At the r²SCAN level, hexagonal Nb2PSe2 (P6_3/mmc) shows a unit cell volume (Z = 2) of 198.4 Å³. According to PBEsol, tetragonal lead bismuth indium telluride PbBiInTe4 (I-4m2) has a unit cell volume (14 atoms) of 479.4 Å³. At the PBEsol level, orthorhombic Mo3CB2 (Amm2) shows a unit cell volume (Z = 4) of 258.3 Å³ and a volume per atom of 10.76 Å³. At the r²SCAN level, tetragonal Li7O2I3 (I4/mmm) shows a unit cell volume (24 atoms) of 400.3 Å³. At the r²SCAN level, hexagonal SrMg5 intermetallic (P6/mmm) shows a unit cell volume of 167.3 Å³ and a number of formula units Z of 1. At the r²SCAN+rVV10 level, tetragonal LiAgGa2 intermetallic (I-4m2) shows a unit cell volume of 126.0 Å³ and a number of formula units Z of 2. According to r²SCAN, orthorhombic Ba2GeO4 (Ama2) has a unit cell volume of 502.5 Å³ and a number of atoms in the cell of 28. At the r²SCAN level, PaCu2Si2 (I4/mmm) shows a unit cell volume of 155.9 Å³ and a number of atoms in the cell of 10.